Crystal & Space group & Method & Result \\
\hline
Ga4Ir2Sr3 & C2/m & r2SCAN & cell volume V (Z = 2) 426.6 Å³ \\
Mo3SbSe5 & Cm & r²SCAN+rVV10 & unit cell volume (Z = 4) 750.6 Å³ \\
stannite ZnCu2SiTe4 & - & r²SCANh & cell volume 424.5 Å³; number of formula units Z 2; volume per atom 26.53 Å³ \\
NbAlCr2S6 & R3 & PET-OMat-S (machine-learned potential) & unit-cell volume (hexagonal axes) 538.4 Å³; number of atoms in the cell 30 \\